Calculated properties

r2SCAN+U run on monoclinic Na₃Sc₃MoO₈ (No. 12) finished: cell volume V = 373.2 Å³, number of formula units Z = 2
MACE-MPA-0 (machine-learned potential) run on tetragonal KP₃ (No. 140) finished: unit cell volume = 482.4 Å³, number of atoms in the cell = 16
DFT (PBE) run on LaNi4Cu (P-6m2) finished: unit cell volume = 88.96 Å³, number of atoms in the cell = 6
r2SCAN meta-GGA run on monoclinic AlRuO₃ (No. 14) finished: unit-cell volume = 770.4 Å³, number of formula units Z = 16, volume per atom = 9.630 Å³
r2SCAN meta-GGA run on trigonal Sc₆O (No. 162) finished: unit cell volume = 147.7 Å³, number of formula units Z = 1, volume per atom = 21.10 Å³
vdW-DF2 run on tetragonal Li₂HgSnTe₄ (No. 121) finished: unit-cell volume = 578.9 Å³, number of formula units Z = 2
r2SCAN+rVV10 run on Cd2(OH)2ClF (Pmc21) finished: unit cell volume (16 atoms) = 221.1 Å³
WC run on LiBiO3 (R-3c) finished: unit cell volume (hexagonal axes, 30 atoms) = 362.6 Å³, volume per atom = 12.09 Å³
r2SCAN50+SOC run on monoclinic SnSi₃ (No. 10) finished: unit cell volume = 182.3 Å³, number of atoms in the cell = 8
r2SCAN+rVV10 run on RbY2InSe4 (R-3m) finished: cell volume (hexagonal axes, Z = 3) = 698.2 Å³, volume per atom = 29.09 Å³
DFT (PBE) run on rock salt scandium antimonide (No. 225) finished: conventional cell volume = 203.1 Å³, number of atoms in the cell = 8, volume per atom = 25.39 Å³
r2SCAN meta-GGA run on tetragonal Li₂ZnBe₃B₂O₈ (No. 81) finished: cell volume V = 120.0 Å³, number of atoms in the cell = 16
r2SCAN meta-GGA run on orthorhombic Rb₂Zn₂ThSe₃S₂ (No. 63) finished: cell volume = 1169 Å³, number of atoms in the cell = 40
r2SCAN meta-GGA run on tetragonal Sr₅B₄TeO₁₄ (No. 128) finished: volume of the unit cell = 605.3 Å³, number of formula units Z = 2
DFT (PBE) run on hexagonal Hf₃P₂Se₃ (No. 189) finished: volume of the conventional unit cell = 167.4 Å³, number of formula units Z = 1
r2SCAN+D3(BJ) run on C18H10Cl2O2Se2 (P21/c) finished: unit cell volume (68 atoms) = 771.5 Å³, volume per atom = 11.35 Å³
SevenNet-0 (machine-learned potential) run on tetragonal GeSn₃O₈ (No. 115) finished: cell volume = 161.0 Å³, number of atoms in the cell = 12
HSE06 hybrid DFT run on orthorhombic NaLi₂Nb₃Rh₃In₃ (No. 44) finished: unit-cell volume = 383.2 Å³, number of formula units Z = 2, volume per atom = 15.96 Å³
HSE06 hybrid DFT run on monoclinic Te₃Se (No. 12) finished: unit cell volume = 232.3 Å³, number of formula units Z = 2
PET-OMat-S (machine-learned potential) run on monoclinic BaNiPtP₃ (No. 14) finished: cell volume V = 523.0 Å³, number of formula units Z = 4
r2SCAN+rVV10 run on orthorhombic InB₂N₃ (No. 63) finished: volume of the unit cell (24 atoms) = 244.6 Å³
DFT (PBE) run on rhombohedral ZrTaC₂ (No. 160) finished: unit cell volume (hexagonal axes, Z = 3) = 182.6 Å³
MACE-MPA-0 (machine-learned potential) run on rhombohedral Al₆C₃N₂ (No. 166) finished: conventional cell volume (hexagonal axes) = 380.5 Å³, number of formula units Z = 3, volume per atom = 11.53 Å³
r2SCAN meta-GGA run on tetragonal iron digermanide (No. 140) finished: cell volume (Z = 4) = 171.8 Å³